Formula, Symmetry, Method, Result
MgSn2O5, Cmcm, SevenNet-l3i5 (machine-learned potential), unit-cell volume 433.1 Å³; number of formula units Z 4
tin monosulfide, Pnma, HSE06+D3, unit-cell volume (Z = 4) 184.5 Å³; volume per atom 23.06 Å³
SrMgTe2, R-3m, DFT (r2SCAN), "unit-cell volume (hexagonal axes, 12 atoms) 380.8 Å³"
KCu3O2, R-3m, DFT-PBEsol, "unit-cell volume (hexagonal axes, Z = 3) 293.3 Å³; volume per atom 16.29 Å³"
ZrCuSi2, P4/nmm, CHGNet 0.3.0 (machine-learned potential), unit-cell volume (8 atoms) 124.1 Å³; volume per atom 15.51 Å³
NaBaTiNbO6, F-43m, DFT-PBEsol, unit-cell volume 495.3 Å³; number of atoms in the cell 40
Mg2CdO3, P-3m1, PET-OMat-S (machine-learned potential), unit-cell volume 65.81 Å³; number of atoms in the cell 6
As3Sb, Pm, DFT (LDA), unit-cell volume (Z = 1) 91.49 Å³
CdIr3, Imm2, DFT (r2SCAN), unit-cell volume 121.4 Å³; number of atoms in the cell 8
Mg3Zn15Ge2F40, Pm, hybrid DFT (HSE06), unit-cell volume 721.2 Å³; number of formula units Z 1
MgAl3B8, Pmmm, DFT-PBE, unit-cell volume 104.5 Å³; number of atoms in the cell 12
BaCdPb, P63/mmc, r2SCAN+SOC, unit-cell volume (6 atoms) 212.8 Å³
Ag7Ni2, Fmmm, DFT-PBEsol, unit-cell volume 547.7 Å³; number of formula units Z 4; volume per atom 15.21 Å³
delta′-dititanium nitride, -, MS-PBEl, unit-cell volume (12 atoms) 152.5 Å³; volume per atom 12.71 Å³
Ti2InAl, P4/mmm, MACE-MPA-0 (machine-learned potential), unit-cell volume 70.16 Å³; number of formula units Z 1
SrCaTe2, P4/mmm, DFT (r2SCAN), unit-cell volume 140.8 Å³; number of atoms in the cell 4